At the r2SCAN+rVV10 level, K2HAt [Pnma] shows a cell volume V (16 atoms) of 517.8 Å³.
According to HSE12s, tetracalcium trialuminate [I-43m] has a cell volume V of 672.8 Å³, a number of atoms in the cell of 46 and a volume per atom of 14.63 Å³.
At the r2SCAN level, TaAu3 [Pm-3m] shows a cell volume V (4 atoms) of 71.24 Å³.
At the r2SCAN+SOC level, ZnCaBaSb2 [Cmc2_1] shows a cell volume V of 632.9 Å³ and a number of atoms in the cell of 20.
According to PET-MAD-S 1.6 (machine-learned potential), TiAlN2 [P-4m2] has a cell volume V (4 atoms) of 45.39 Å³ and a volume per atom of 11.35 Å³.
According to r2SCAN, TaNb2N3 [P4/mmm] has a cell volume V (Z = 1) of 76.27 Å³.
At the revPBE level, yttrium dialuminide [Fd-3m] shows a cell volume V of 497.3 Å³, a number of formula units Z of 8 and a volume per atom of 20.72 Å³.
According to PBE, Pd2GeSi [Pmn21] has a cell volume V of 126.5 Å³ and a number of formula units Z of 2.